DFT results

We ran PBEsol on RuCo2Ni (R3m) and found that its stiffness matrix element C12 is 185.7 GPa, its stiffness matrix element C13 is 132.1 GPa, its stiffness matrix element C33 is 466.1 GPa, its stiffness matrix element C44 is 109.5 GPa, its maximum site-projected spin moment is 1.693 Bohr magnetons and its Voigt-Reuss-Hill Poisson ratio ν_VRH is 0.296.